First-principles data

Crystal & Space group & Theory & E_hull [meV/atom] & Atomization energy per atom [eV per atom] & Density [g cm⁻³] \\
\hline
K2In2B2P4O16(OH)2 & P-1 & r²SCAN & 0.0 & 5.24 & 3.42 \\